At the r2SCAN meta-GGA level, Nb2Zn5Al (P4/mmm, tetragonal) shows a formation enthalpy of -0.3 eV atom⁻¹.

According to r2SCAN meta-GGA, chalcopyrite BeSnAs2 (I-42d) has a formation enthalpy of -0.3 eV atom⁻¹.